DFT results

When Rb in Im-3m is calculated with r2SCAN, the conventional cell volume is 189.8 Å³, the number of atoms in the cell is 2 and the volume per atom is 94.90 Å³. When Th$_{3}$SiBi$_{2}$ in Fddd is calculated with r2SCAN, the conventional cell volume (Z = 16) is 3063 Å³.